Ti3Ni [Pm-3n] / r2SCAN / Ti–Ti nearest-neighbor distance: 2.46 Å / closest Ti–Ni contact distance: 2.75 Å
ZnTixGe1−xO3 (x = 0.75) [No. 148], randomly mixed alloy / r2SCAN / enthalpy of formation: -2.42 eV/atom
BaPt5In2 [No. 12] / r2SCAN / magnetic moment: 0.00 μB per atom
Pt2TlSn [No. 59] / r2SCAN / hyperbolic spectral bandwidth Δ(ħω): 0.00 eV / absorptive part ε2 of the interband dielectric function averaged from 800 to 2500 nm: 22
pyrochlore calcium pyrotantalate / r2SCAN / mass per unit volume: 6.48 g/cm3 / E_coh per atom: 6.95 eV/atom
orthorhombic barium orthosilicate [No. 62], holes / HSE06 + SOC / maximum power factor divided by relaxation time at room temperature: 19 ×10¹⁰ W/(m K² s) / maximum power factor divided by relaxation time at 600 K: 26 ×10¹⁰ W/(m K² s) / maximum power factor divided by relaxation time at 900 K: 26 ×10¹⁰ W/(m K² s)
InSn [P-6m2], 3 + 3 superlattice / PET-OMAD-S (machine-learned potential) / volume: 26.0 A^3/atom
CsGaO2 [Fd-3m] / r2SCAN / shear elastic modulus: 34 GPa / Young modulus: 91 GPa
ordered Cd0.875Zn0.125Te [No. 216], Te antisite on the Cd site, Wyckoff site 4a, x = 0, y = 0, z = 0 / r²SCAN+rVV10 with HSE06 band edges (remark: further charges may be stable) / (2+/+) thermodynamic transition level above the valence band edge: 0.15 eV / (2+/+) thermodynamic transition level below the conduction band edge: 1.45 eV / (+/0) thermodynamic transition level above the valence band edge: 0.57 eV / (+/0) thermodynamic transition level below the conduction band edge: 1.04 eV
Ta2Nb5Fe [Pbam] / r2SCAN / magnetic ordering temperature in the mean-field approximation: 467 K / Curie–Weiss θ: 396 K / spin wave (SW) bandwidth WSW: 208 meV
rhombohedral Bi2Se3 [R-3m] / r²SCAN+rVV10 / magnetic moment: 0.00 μB per atom
Ca4Fe9O17 [No. 5] / r2SCAN / μ0M: 0.47 T / degree of spin polarisation at the Fermi energy: -100 %
V2CrRh9 [No. 123], keeping the V2CrCo9 lattice / r2SCAN / average nearest-neighbor distance ⟨dNN⟩: 2.448 Å / mean distance d_avg of the 12 nearest atoms from the Rh site: 2.450 Å
Nb4MoS10 [No. 160] / r²SCAN+rVV10 / principal component of the electric field gradient at the molybdenum site: -8.73 ×10²¹ V/m² / (Vxx − Vyy)/Vzz at the Mo site: 0.00 / Mo quadrupolar coupling constant CQ (absolute value): 4.65 MHz / highest-frequency Mo NQR line: 1.39 MHz
BiMn2O2(AsO4) [Pnma] / r²SCAN+U / average volume of bismuth atoms by Bader partitioning: 21.0 Å^3 / average volume of manganese atoms by Bader partitioning: 11.4 Å^3 / average volume of arsenic atoms by Bader partitioning: 7.8 Å^3 / average volume of oxygen atoms by Bader partitioning: 14.7 Å^3
YRhTeO6 [No. 163] / r2SCAN / shear elastic modulus: 74.3 GPa / Young modulus: 194 GPa / ν: 0.30 / mass per unit volume: 6.11 g/cm3 / bulk modulus −V(∂P/∂V): 157 GPa / A^U: 0.42
SrMgZnGa2 [No. 119] / r2SCAN / compression modulus: 51 GPa
ordered Mg0.5Zn0.5S [No. 115], N-for-S substitution / r²SCAN with HSE06 band edges / (0/-) thermodynamic transition level above the valence band edge: 0.94 eV / (0/-) thermodynamic transition level below the conduction band edge: 2.87 eV
Sr2InGa2 [No. 12] / r2SCAN / intraband plasma frequency: 2.62 eV / rms Fermi velocity ⟨v_F²⟩^(1/2): 4.09 ×10⁵ m/s / λ × ρ0: 31.7 ×10⁻¹⁶ Ω m² / minimum plasma energy ħω_p: 1.88 eV / highest plasma frequency ωp in any direction: 3.35 eV / ρλ along the most favorable axis: 19.0 ×10⁻¹⁶ Ω m²
Rb2LiUSe4 [No. 10] / r²SCAN+rVV10 / energy above hull (E_hull): 44 meV/atom / E_coh per atom: 3.94 eV/atom / mass per unit volume: 5.20 g/cm3 / SOC-corrected formation energy: -1.443 eV/atom
B3 aluminum arsenide / r²SCAN with HSE06 band edges / Fermi-level limit for hole doping measured upward from the top of the valence band: -0.33 eV / EC − EF at the n-type dopability limit: -0.57 eV
Tb2CuGe4O12 [No. 2] / r²SCAN+U / 4p-projected electron count per Ge site in the occupied bands: 1.0 / occupied Ge 4p band center relative to the valence band maximum: -4.23 eV / 2p-projected electron count per O site in the occupied bands: 5.0 / occupied O 2p band center relative to the valence band maximum: -2.48 eV
C18H4F10O6 [No. 41] / r²SCAN+rVV10 / energy above hull (E_hull): 387 meV/atom / E_coh per atom: 5.28 eV/atom / mass per unit volume: 1.98 g/cm3
Sr3Ni4Cu2P6 [No. 71] / r2SCAN / closest Ni–P contact distance: 2.25 Å / closest Cu–P contact distance: 2.31 Å / closest Sr–P contact distance: 3.13 Å
NiO [Fm-3m], transition: Néel / r²SCAN+U fit to orders, Monte Carlo / Néel temperature from energy mapping: 328 K [measured: Néel temperature 523 K (bulk)]
HfPtPdCu [No. 119], biaxial ε∥ = +0.8%, (001) plane / MACE-MPA-0 (machine-learned potential) / min. optical phonon freq. at Γ (imag. as negative): 111.3 cm-1
Sr2ScPuO6 [No. 14] / r2SCAN / valence-band effective DOS at room temperature: 6e+20 per cm³ / energy separation to the next valence band of the same spin: 0.00 eV / magnitude of the VBM offset between spin channels: 1.06 eV
Bi3AsS6 [No. 36] / HSE06 + SOC / intrinsic σ/τ at 900 K: 0.0032 ×10¹⁸ per Ω m s
CsInPu2Cl8 [No. 10] / r²SCAN+rVV10 shifted to the HSE06 gap / principal refractive index at 589 nm (29° from a): 1.68 / real part of the refractive index for E ∥ b at 589 nm: 1.76 / index of refraction at 589 nm for light polarized 27° from the c-axis: 1.80
CsLi2ScI6 [No. 148] / r²SCAN+rVV10 / (Vxx − Vyy)/Vzz at the Sc site: 0.00 / Sc quadrupolar coupling constant CQ (absolute value): 0.650 MHz / highest-frequency Sc NQR line: 0.139 MHz / principal component of the electric field gradient at the iodine site: 15.3 ×10²¹ V/m² / (Vxx − Vyy)/Vzz at the I site: 0.04 / I quadrupolar coupling constant CQ (absolute value): 255 MHz
C12H14N4O6 [No. 2] / HSE06 / calculated min. direct gap: 3.76 eV / bandgap calculated with spin–orbit coupling (SOC): 3.63 eV
perovskite KMgF3 [Pm-3m], at 600 K / r2SCAN / wavenumber below which vibrational modes carry 50% of the heat current: 147 cm-1 / wavenumber below which vibrational modes carry 90% of the heat current: 342 cm-1